AlMo in No. 10 by GGA-PBEsol → conventional cell volume 91.28 Å³, number of formula units Z 3